Simulation summary

RaMnI4 (space group I41/amd); r2SCAN+U+rVV10; mean Bader charge on radium atoms 1.56 e; mean Bader charge on manganese atoms 1.18 e; mean Bader charge on iodine atoms -0.69 e
orthorhombic SrNiF5 (space group P2_12_12_1); r2SCAN+U; effective DOS N_v (T = 300 K) 8.8e+19 per cm³; separation of the two highest valence bands in the VBM spin channel 0.00 eV; absolute energy difference between the majority- and minority-spin VBMs 0.98 eV
monoclinic Sr4Pd2Al3 (space group C2/m); r²SCAN; DOS at E_F 0.55 per eV per atom
tetragonal Ba2CdH6 (space group I4/mmm); SCAN+rVV10; effective mass of electrons 0.47 m0
monoclinic ordered BeSiAs1.5P0.5 (space group C2), C substituting for P, at the chemical potential limit most favorable to the defect; r2SCAN with HSE06 band edges; formation energy ΔE_f with the Fermi level at the center of the bandgap 1.46 eV
monoclinic GeIrS (space group P2_1/c); r²SCAN; pressure derivative of the band gap 1.7 meV/GPa; calculated volume deformation potential of the band gap a_V -0.26 eV; calculated change in the smallest direct energy gap per unit volumetric strain -2.52 eV; K 156 GPa
rhombohedral Ba3AcInS6 (space group R-3c); r2SCAN+rVV10; ΔE_hull 0.0 meV per atom; cohesive energy of the solid 5.02 eV per atom; density 5.11 g/cm3; formation enthalpy with spin-orbit coupling -2.143 eV per atom
Ir4SiP (space group P4/mmm); r²SCAN; room-temperature resistivity 6.7 μΩ cm
monoclinic KTlPbS2 (space group C2/m); r2SCAN+rVV10; nearest-neighbour Pb–S distance 2.63 angstrom; nearest-neighbour Tl–S distance 2.70 angstrom; nearest-neighbour K–S distance 3.05 angstrom
fcc iron; r2SCAN+SOC; total magnetic moment per atom 2.83 Bohr magnetons per atom; vs experiment: Fe (fcc, Fm-3m): saturation moment per atom = 2.5 μB (film, metastable fcc, epitaxial, high-spin, lattice constant 3.65 A)
monoclinic potassium tetrachloroferrate(III) (space group P2_1/c), (001) slab, thickness t = 14.6 Å; DFT-LDA; total magnetic moment per atom 0.83 Bohr magnetons per atom
half-Heusler niobium iron antimonide, 300 K; r²SCAN; heat-carrier mean free path (median) 54 nm; median group velocity of heat-carrying phonons 3.1 km s⁻¹; thermal-conductivity-weighted median phonon lifetime 15 ps